Calculated properties

crystal; space group; functional; result
TaAsO; #14; MACE-MPA-0 (machine-learned potential); "volume of the unit cell 190.2 Å³; number of formula units Z 4"
Ta₂Br; #12; SevenNet-l3i5 (machine-learned potential); volume of the unit cell (6 atoms) 117.6 Å³
FeCo2Sn4; I4/mmm; PBEsol; "volume of the unit cell 236.3 Å³; number of atoms in the cell 14; volume per atom 16.88 Å³"
Tb4PdGa12; Im-3m; r²SCAN; "volume of the unit cell (Z = 2) 629.7 Å³; volume per atom 18.52 Å³"
WAs2; C2/m; PBEsol; "volume of the unit cell (Z = 4) 200.8 Å³; volume per atom 16.74 Å³"
KNaF₂; #62; r²SCAN; "volume of the unit cell 251.8 Å³; number of formula units Z 4; volume per atom 15.74 Å³"
ZrTa2W3; P4/mmm; MS1; "volume of the unit cell (Z = 1) 103.0 Å³; volume per atom 17.17 Å³"
In₆WO₁₂; #148; r²SCAN; "volume of the unit cell (hexagonal axes) 706.7 Å³; number of formula units Z 3"
K₂O₂; #64; r²SCAN; "volume of the unit cell 300.3 Å³; number of formula units Z 4"
MgLaAlO₄; #107; PBEsol; volume of the unit cell (14 atoms) 165.8 Å³
Sc₂AsO; #166; TM; "volume of the unit cell (hexagonal axes) 184.1 Å³; number of formula units Z 3"
B20 NiSi; P213; HSE06; volume of the unit cell (8 atoms) 88.92 Å³